{"formula": "AlCu₃", "sg": "P6₃/mmc", "xc": "vdW-DF-C09", "volume of the unit cell (Z = 2) [Å³]": 96.85}